Ca4GeSe5 [I4] | r2SCAN+rVV10 | vibrational entropy (50 K): 41 J/(mol K) | vibrational entropy (100 K): 132 J/(mol K) | vibrational entropy (200 K): 273 J/(mol K) | vibrational entropy (298 K): 366 J/(mol K) | vibrational entropy (600 K): 536 J/(mol K) | vibrational entropy (1000 K): 663 J/(mol K)
C4H8Cl2CoO2 [C2/c] | r2SCAN+rVV10 | vibrational entropy (50 K): 19 J/(mol K) | vibrational entropy (100 K): 61 J/(mol K) | vibrational entropy (200 K): 139 J/(mol K) | vibrational entropy (298 K): 201 J/(mol K) | vibrational entropy (600 K): 354 J/(mol K) | vibrational entropy (1000 K): 507 J/(mol K)
K2Ti4O9 [C2/m] | r²SCAN | vibrational entropy (50 K): 18 J/(mol K) | vibrational entropy (100 K): 70 J/(mol K) | vibrational entropy (200 K): 190 J/(mol K) | vibrational entropy (298 K): 294 J/(mol K) | vibrational entropy (600 K): 516 J/(mol K) | vibrational entropy (1000 K): 698 J/(mol K)
LaYS3 [Pnma] | r2SCAN+rVV10 | vibrational entropy (50 K): 19.5 J/(mol K) | vibrational entropy (100 K): 57.0 J/(mol K) | vibrational entropy (200 K): 120.5 J/(mol K) | vibrational entropy (298 K): 165.0 J/(mol K) | vibrational entropy (600 K): 248.5 J/(mol K) | vibrational entropy (1000 K): 311.5 J/(mol K)